Calculated properties

We ran r2SCAN on boron carbide (B13C2) and found that its a-axis plasma energy is 2.7 eV and its c-axis plasma frequency is 4.1 eV.